Computed values

Q: What does r2SCAN+rVV10 give for Al2BiSb [I-42d]?
A: The 50 K vibrational entropy is 24.4 J/(mol K), the 100 K vibrational entropy is 55.6 J/(mol K), the 200 K vibrational entropy is 105.2 J/(mol K), the 298 K vibrational entropy is 140.4 J/(mol K), the 600 K vibrational entropy is 206.8 J/(mol K) and the 1000 K vibrational entropy is 257.2 J/(mol K).

Q: What does DFT-r2SCAN give for NiFe2 [Cmcm]?
A: The E_hull is 61 meV atom⁻¹, the atomization energy per atom is 4.68 eV/atom, the total density of states (TDOS) at EF is 0.73 per eV per atom, the unrenormalized Sommerfeld coefficient γ0 is 5.16 mJ/(mol K²) and the mass density is 8.14 g/cm3.